DFT results

Pd$_4$NiIn$_5$ (space group P4/mmm, tetragonal)
functional: r2SCAN
unit cell volume (Z = 1): 169.9 Å³

Ba$_2$MnTeO$_6$ (space group I4/mmm, tetragonal)
functional: SevenNet-l3i5 (machine-learned potential)
remark: not the ground state
conventional cell volume: 290.4 Å³
number of atoms in the cell: 20
volume per atom: 14.52 Å³

K2CuFeI6 (space group P21/c)
functional: r2SCAN+rVV10
volume of the unit cell: 673.8 Å³
number of formula units Z: 2

Ba9Zn4N (space group I4/m)
functional: r2SCAN+rVV10
volume of the unit cell: 1059 Å³
number of atoms in the cell: 28